Computed values

Within r²SCAN+D4, ZrSeS (P3m1, #156) is found to have an E_exfol of 13.9 meV Å⁻², a monolayer ionization potential of 6.216 eV, a net magnetic moment per unit area of a freestanding monolayer of 0 μB per nm², a theoretical minimum vertical gap of the isolated monolayer minus its band gap of 0.50 eV and a theoretical bandgap difference ΔEg (isolated layer minus bulk crystal) of 0.13 eV.
Tm2Te5 (Cmcm) was studied in r²SCAN+rVV10 (remark: 4f levels left out), where its E_exfol equals 23.7 meV Å⁻², its exfoliation energy per atom equals 32 meV/atom, its N(EF) of the monolayer equals 0.15 per eV per atom, its monolayer WF equals 4.85 eV and its monolayer thickness t (top to bottom atomic plane) equals 17.75 Å.